Computed values

Q: What does DFT (r2SCAN) give for Mg4TaNb3N8 (magnesium tantalum niobium nitride) (No. 166)?
A: The energy above the ground-state hull is 105 meV atom⁻¹, the atomisation energy per atom is 5.76 eV atom⁻¹, the DOS at the Fermi level is 0.30 per eV per atom, the unenhanced Sommerfeld coefficient γ is 11.4 mJ/(mol K²), the ρ is 6.66 g cm⁻³ and the E_form (SOC) is -1.236 eV atom⁻¹.

Task: estimate the DFT (r2SCAN) result for intermetallic Y3NiRh2 (No. 164).
Answer: energy above the ground-state hull 25 meV atom⁻¹, atomisation energy per atom 5.33 eV atom⁻¹, DOS at the Fermi level 0.51 per eV per atom, unenhanced Sommerfeld coefficient γ 7.20 mJ/(mol K²) and ρ 7.45 g cm⁻³

Task: estimate the DFT (r2SCAN) result for HfMnPt2 (P4/mmm).
Answer: energy above the ground-state hull 93 meV atom⁻¹, atomisation energy per atom 6.14 eV atom⁻¹, DOS at the Fermi level 0.32 per eV per atom, unenhanced Sommerfeld coefficient γ 3.04 mJ/(mol K²), ρ 16.07 g cm⁻³ and E_form (SOC) -0.886 eV atom⁻¹

Task: estimate the DFT (r2SCAN) result for intermetallic VZn2 (No. 63).
Answer: energy above the ground-state hull 43 meV atom⁻¹, atomisation energy per atom 2.61 eV atom⁻¹, DOS at the Fermi level 0.36 per eV per atom, unenhanced Sommerfeld coefficient γ 2.52 mJ/(mol K²) and ρ 7.22 g cm⁻³

Task: estimate the DFT (r2SCAN) result for BaPt2Ge2 (I4/mmm).
Answer: energy above the ground-state hull 81 meV atom⁻¹, atomisation energy per atom 5.00 eV atom⁻¹, DOS at the Fermi level 0.44 per eV per atom, unenhanced Sommerfeld coefficient γ 5.15 mJ/(mol K²), ρ 10.38 g cm⁻³ and E_form (SOC) -0.746 eV atom⁻¹

Task: estimate the DFT (r2SCAN) result for Sc3P (scandium phosphide) (No. 62).
Answer: energy above the ground-state hull 0.0 meV atom⁻¹, atomisation energy per atom 4.76 eV atom⁻¹, DOS at the Fermi level 0.53 per eV per atom, unenhanced Sommerfeld coefficient γ 5.00 mJ/(mol K²) and ρ 3.34 g cm⁻³

Task: estimate the DFT (r2SCAN) result for LaNiRhGaP (P4/nmm).
Answer: energy above the ground-state hull 69 meV atom⁻¹, atomisation energy per atom 5.04 eV atom⁻¹, DOS at the Fermi level 0.57 per eV per atom, unenhanced Sommerfeld coefficient γ 6.75 mJ/(mol K²) and ρ 7.98 g cm⁻³

Q: What does r2SCAN+U give for K2MgV3F12 (potassium magnesium vanadium fluoride) (No. 12)?
A: The energy above the ground-state hull is 26 meV atom⁻¹, the DOS at the Fermi level is 0.26 per eV per atom, the unenhanced Sommerfeld coefficient γ is 11.2 mJ/(mol K²) and the ρ is 2.86 g cm⁻³.

Q: What does DFT (r2SCAN) give for Mn6FeRu (Cmmm)?
A: The energy above the ground-state hull is 15 meV atom⁻¹, the atomisation energy per atom is 3.85 eV atom⁻¹, the DOS at the Fermi level is 0.34 per eV per atom, the unenhanced Sommerfeld coefficient γ is 6.40 mJ/(mol K²) and the ρ is 7.40 g cm⁻³.

Task: estimate the DFT (r2SCAN) result for intermetallic Mg5Ga6 (No. 65).
Answer: energy above the ground-state hull 31 meV atom⁻¹, atomisation energy per atom 2.46 eV atom⁻¹, DOS at the Fermi level 0.26 per eV per atom, unenhanced Sommerfeld coefficient γ 6.7 mJ/(mol K²) and ρ 4.14 g cm⁻³

Task: estimate the DFT (r2SCAN) result for Y6NiGe2 (yttrium nickel germanide) (No. 189).
Answer: energy above the ground-state hull 69 meV atom⁻¹, atomisation energy per atom 4.70 eV atom⁻¹, DOS at the Fermi level 0.77 per eV per atom, unenhanced Sommerfeld coefficient γ 16.29 mJ/(mol K²) and ρ 5.39 g cm⁻³

Task: estimate the DFT (r2SCAN) result for intermetallic NbV5Cr6 (No. 71).
Answer: energy above the ground-state hull 80 meV atom⁻¹, atomisation energy per atom 4.16 eV atom⁻¹, DOS at the Fermi level 0.98 per eV per atom, unenhanced Sommerfeld coefficient γ 27.7 mJ/(mol K²) and ρ 6.90 g cm⁻³